formula & space group & case & theory & result \\
\hline
rock-salt sodium fluoride & Fm-3m & +3% (111) biaxial strain, out-of-plane dimension fixed & PET-OMat-S+D3(BJ) (machine-learned potential) & energy relative to the unstrained cell 7.652 meV/atom; mean in-plane stress, positive in tension 3.131 GPa \\
tetragonal ZrKRb2SeIF4 & I4mm & - & DFT (r2SCAN) & volume 27.6 Å³/atom \\
monoclinic FeFrF3 & C2/m & - & r²SCAN+U & net magnetic moment 0.00 μB/atom \\
C30H32N6NiO4P2S4 & P-1 & - & r²SCAN+rVV10 & effective density of valence states at 300 K 2.8e+20 per cm³; distance to the next valence band of its spin 0.53 eV; distance to the valence top of the other spin 0.60 eV \\
tetragonal Sn2PdNiBa & I-4m2 & - & DFT (r2SCAN) & nearest neighbours (Ni–Sn) 2.61 Å; nearest neighbours (Pd–Sn) 2.61 Å; nearest neighbours (Ba–Ni) 3.64 Å \\
Rb2HgSnTe4 & I-42m & - & derived from AMSET without the carriers' screening of phonons (r²SCAN's bands fitted to HSE06's, with spin-orbit coupling), and from the phonons' Boltzmann equation (r²SCAN) & peak figure of merit with holes at 600 K for the lattice scaled from 300 K 0.751 \\
rhombohedral YLa3K4S8 & R-3m & - & hybrid DFT (HSE06) & calculated band gap with spin-orbit coupling 3.32 eV \\
triclinic GdNaP2S6 & P-1 & - & r²SCAN shifted to the HSE06 gap & onset of direct absorption at 1 per μm 3.58 eV; calculated onset above band gap 0.09 eV; onset of direct absorption at 10 per μm 4.30 eV; direct absorption at 589 nm 0.00 per μm; efficiency of an ideal solar cell 0.5 μm thick by direct absorption 0.9 % \\
monoclinic Ba2Ge2Bi & P21/m & - & DFT (r2SCAN) & volume 37.2 Å³/atom \\
orthorhombic YAsTe & Pnma & at 300 kelvin & r²SCAN+rVV10 & median free path (heat carriers) 29 nm; median speed (heat carriers) 2.3 km/s; median lifetime (heat carriers) 12 ps \\
Sr6Te5Se & C2/m & at 600 K & r²SCAN+rVV10 & lattice thermal conductivity within one 100 nm grain (a) 2.4 W/(m K); lattice thermal conductivity within one 100 nm grain (b) 2.1 W/(m K); lattice thermal conductivity within one 100 nm grain (c) 2.3 W/(m K) \\
orthorhombic CuKGeS3 & P2221 & - & hybrid DFT (HSE06) & calculated band gap 2.20 eV \\